First-principles data

Crystal  Space group  Functional  Plasma frequency [eV]  Rms Fermi velocity [×10⁵ m/s]  Resistivity times mean free path [×10⁻¹⁶ Ω m²]  Lowest plasma frequency [eV]  Highest plasma frequency [eV]  Resistivity times mean free path along best axis [×10⁻¹⁶ Ω m²]
CrIr8  I4/mmm  r2SCAN  7.06  5.80  6.37  6.85  7.46  5.65
Sc3Rh4Sn  R-3m  r2SCAN  3.61  3.15  13.9  3.56  3.70  13.3
Pd2CuAu2  C2/m  r2SCAN  5.17  6.84  13.6  4.85  5.37  13.2
Y4SbSe2  Cmcm  r²SCAN+rVV10  2.08  2.71  34.2  1.97  2.15  31.9